DFT results

Y₂Fe₁₂P₇ (P6̄) / r2SCAN / yttrium 4d occupation number per atom 2.5 / occupied Y 4d band centre relative to EF -3.52 eV / iron 3d occupation number per atom 6.8 / occupied Fe 3d band centre relative to EF -2.69 eV / phosphorus 3p occupation number per atom 3.8 / occupied P 3p band centre relative to EF -5.30 eV
Zr₂WTiSi₄ (Pm) / PBEsol / cell volume per atom 16 Å³ per atom